Computed values

| Crystal | Space group | Functional | Result |
|---|---|---|---|
| Ga3AlB2AsSb5 | Cm | LDA | volume of the unit cell 557.4 Å³; number of atoms in the cell 24; volume per atom 23.22 Å³ |
| L12 Pt3Sn | - | PBE | volume of the unit cell (4 atoms) 66.95 Å³; volume per atom 16.74 Å³ |